Calculated properties

## PtCuPTe2 (space group Cmc21)
r2SCAN-L results
formation energy from the elements: -0.23 eV per atom

## ScZr3Al2 intermetallic (space group P-4m2)
vdW-DF-C09 results
remark: doubtful: it includes the strain energy of another functional's geometry
formation energy from the elements: -0.20 eV per atom

## Ag2GeO3 (space group Imm2)
HSE06 results
remark: doubtful: it relaxed to a cell whose proportions differ from the given one's by over 8%
formation energy from the elements: -0.80 eV per atom

## ScHfIr4Si2 (scandium hafnium iridium silicide) (space group Amm2)
r2SCAN results
formation energy from the elements: -0.96 eV per atom

## Ti2TaVC4 (titanium tantalum vanadium carbide) (space group R-3m)
r2SCAN+SOC results
formation energy from the elements: -0.88 eV per atom

## LaH2I (space group P-3m1)
LDA results
formation energy from the elements: -1.18 eV per atom

## HoPt3 intermetallic (space group Pm-3m)
PBEsol results
formation energy from the elements: -1.05 eV per atom

## AuCu4 intermetallic (space group Immm)
BEEF-vdW results
remark: doubtful: it includes the strain energy of another functional's geometry
formation energy from the elements: 0.02 eV per atom

## HfZr3Ti3Tl intermetallic (space group P3m1)
PET-OMAD-S (machine-learned potential) results
formation energy from the elements: 0.01 eV per atom

## BaCu3In3 intermetallic (space group Pmmn)
r2SCAN results
formation energy from the elements: -0.21 eV per atom

## Sr3IrC4 (strontium iridium carbide) (space group C2/m)
r2SCAN results
formation energy from the elements: -0.24 eV per atom

## SrB2F8 (space group P-3m1)
rev-vdW-DF2 results
formation energy from the elements: -3.28 eV per atom
experiment: SrB2F8 (phase not stated): formation enthalpy = -921 kcal/mol, or -3.63 eV/atom (298 K)

## ZrCrW intermetallic (space group P-4m2)
r2SCAN results
formation energy from the elements: 0.05 eV per atom

## Cr5Ge3 (chromium germanide) (space group I4/mcm)
rev-vdW-DF2 results
formation energy from the elements: 0.02 eV per atom

## CaMgZn2O2S2 (space group P3m1), 2 + 2 superlattice
SevenNet-0 (machine-learned potential) results
formation energy from the elements: -1.69 eV per atom

## Ti3W2B4C3 (space group P-6m2)
r2SCAN results
formation energy from the elements: -0.74 eV per atom

## HfZrMoNi intermetallic (space group F-43m)
r2SCAN results
formation energy from the elements: -0.20 eV per atom

## TaPt2S3Se3 (space group Cm)
mBEEF results
remark: doubtful: it includes the strain energy of another functional's geometry
formation energy from the elements: -0.47 eV per atom

## WVN2 (tungsten vanadium nitride) (space group P-6)
PET-MAD-S 1.6 (machine-learned potential) results
formation energy from the elements: -0.86 eV per atom

## SnCd5S3TeSe2 (space group Cm)
r2SCAN results
formation energy from the elements: -0.57 eV per atom

## TlSbTe2 (space group R-3m)
r2SCAN+rVV10 results
formation energy from the elements: -0.24 eV per atom

## GaCrTiO6 (gallium chromium titanium oxide) (space group P42nm)
r2SCAN+U results
formation energy from the elements: -2.29 eV per atom

## cubic KCaCl3
r2SCAN+rVV10 results
formation energy from the elements: -2.57 eV per atom
experiment: KCaCl3 (orthorhombic, Pnma): formation enthalpy = -1244.3 kJ/mol (298 K)

## ZnAlNOF6 (space group Imma)
r2SCAN+rVV10 results
formation energy from the elements: -2.46 eV per atom

## As3PTe6 (space group Pm)
r2SCAN+D3(BJ) results
formation energy from the elements: 0.06 eV per atom

## Mn5Co2Ni5 (space group C2/m)
PET-OMat-S (machine-learned potential) results
formation energy from the elements: 0.00 eV per atom

## EuRhSiN (space group P4/nmm)
r2SCAN results
formation energy from the elements: -1.26 eV per atom

## LaTh5S6 (lanthanum thorium sulfide) (space group C2/m)
r2SCAN results
formation energy from the elements: -2.10 eV per atom

## CaLaYAg intermetallic (space group P4mm)
SevenNet-l3i5 (machine-learned potential) results
formation energy from the elements: -0.16 eV per atom

## CaLa2Pd4Ga3 intermetallic (space group P-4m2)
r2SCAN results
formation energy from the elements: -0.80 eV per atom

## Sc7Al8WF48 (space group R-3)
r2SCAN results
formation energy from the elements: -3.94 eV per atom

## Zr2Ni2Bi intermetallic (space group P4/mbm)
r2SCAN results
formation energy from the elements: -0.42 eV per atom